First-principles data

[LDA] Al1 Hf3 Ru4 in No. 47: volume of the conventional unit cell (8 atoms) = 122.7 Å³, volume per atom = 15.34 Å³
[r2SCAN+rVV10] Ac1 Cu1 Sb2 in No. 139: conventional cell volume (16 atoms) = 424.5 Å³, volume per atom = 26.53 Å³
[r2SCAN] PrHg4Zn2 in I4/mmm: conventional cell volume = 304.2 Å³, number of formula units Z = 2, volume per atom = 21.73 Å³
[PET-OMAD-S (machine-learned potential)] AlB2-type HfB₂: unit-cell volume = 29.27 Å³, number of atoms in the cell = 3
[r2SCAN+rVV10] Bi3 In1 La1 in No. 11: volume of the conventional unit cell = 322.7 Å³, number of atoms in the cell = 10
[PBE] K1 Na1 Sn7 in No. 156: unit cell volume (9 atoms) = 280.1 Å³, volume per atom = 31.12 Å³
[r2SCAN+SOC] Ti3TaN in Pm-3m: unit cell volume = 72.05 Å³, number of formula units Z = 1
[PBE] S1 Te1 Zn2 in No. 115: conventional cell volume = 98.48 Å³, number of formula units Z = 1
[PW91] La1 P2 Ru2 in No. 139: volume of the conventional unit cell (Z = 2) = 178.9 Å³
[SevenNet-0 (machine-learned potential)] Ca2 O6 Ru1 Y1 in No. 12 (remark: not the ground state): volume of the unit cell = 267.0 Å³, number of atoms in the cell = 20
[HSE06] HfTi2Ru3Fe3Ge3 in Imm2: unit cell volume = 317.5 Å³, number of formula units Z = 2
[r2SCAN+rVV10] Na2 O6 Tc1 W1 in No. 14: cell volume V (Z = 2) = 221.8 Å³